Compound; Symmetry; System; Theory; Remark; Cleaving energy [J m⁻²]
SiTe; P-3m1; sheet, 2 layers; rVV10; -; 0.39
Sn4GeSSe9; Cm; sheet, 2 layers; rVV10; -; 0.41
PtSSe; #164; freestanding sheet, 2-layer; rev-vdW-DF2; -; 0.46
Mn₂CoO₆; #12; freestanding sheet, 2-layer; r²SCAN+D3(BJ); not the ground state; 0.32